Calculated properties

crystal & space group & functional & result \\
\hline
hexagonal KAu$_3$S$_2$ & P6$_3$mc, hexagonal & HSEsol & unit cell volume 333.5 Å³; number of atoms in the cell 12 \\
A15 Nb$_3$Sb & - & DFT (PBEsol) & unit cell volume 143.6 Å³; number of formula units Z 2; volume per atom 17.95 Å³ \\
monoclinic SrLaGa$_2$ & P2$_1$/m, monoclinic & DFT (r2SCAN) & unit cell volume 237.1 Å³; number of atoms in the cell 8 \\
tetragonal YZnGa$_5$ & P4/mmm, tetragonal & SevenNet-0 (machine-learned potential) & unit cell volume (Z = 1) 135.3 Å³ \\
rhombohedral Cd$_5$Be$_2$S$_7$ & R3m, rhombohedral & DFT (PBEsol) & unit cell volume (hexagonal axes, Z = 3) 908.6 Å³ \\
tetragonal Tl$_2$HgF$_6$ & P4/nmm, tetragonal & DFT (r2SCAN) & unit cell volume 352.1 Å³; number of formula units Z 2; volume per atom 19.56 Å³ \\
tetragonal ZrO$_2$ (zirconia) & P4$_2$/nmc, tetragonal & PET-OMat-S+D3(BJ) (machine-learned potential) & unit cell volume 67.85 Å³; number of atoms in the cell 6 \\
rhombohedral Ca$_2$GaSiI & R3m, rhombohedral & r²SCAN+rVV10 & unit cell volume (hexagonal axes, Z = 3) 389.1 Å³; volume per atom 25.94 Å³ \\
tetragonal YCo$_2$RuC & P4/mmm, tetragonal & DFT (r2SCAN) & unit cell volume 64.25 Å³; number of atoms in the cell 5 \\
monoclinic YCoIn & C2/m, monoclinic & PET-OMat-S (machine-learned potential) & unit cell volume 251.7 Å³; number of atoms in the cell 12 \\
Hf5Ru3 & P4/mmm & DFT (r2SCAN) & unit cell volume (Z = 1) 144.0 Å³; volume per atom 18.00 Å³ \\
triclinic BaLa$_7$Y$_7$HfO$_{24}$ & P1, triclinic & DFT (r2SCAN) & unit cell volume 608.8 Å³; number of atoms in the cell 40 \\
orthorhombic Nb$_2$O$_5$ (niobium pentoxide) & Cmmm, orthorhombic & DFT (PBEsol) & unit cell volume 192.3 Å³; number of formula units Z 2 \\
monoclinic Hf$_2$ZrS$_2$Se$_4$ & C2/m, monoclinic & PET-OMat-S+D3(BJ) (machine-learned potential) & unit cell volume (Z = 2) 423.0 Å³; volume per atom 23.50 Å³ \\
trigonal CoPtCu & P3m1, trigonal & DFT (PBE) & unit cell volume (3 atoms) 39.57 Å³ \\
Ca3HfSn2N6 & C2/m & MS0 & unit cell volume (Z = 2) 315.9 Å³; volume per atom 13.16 Å³ \\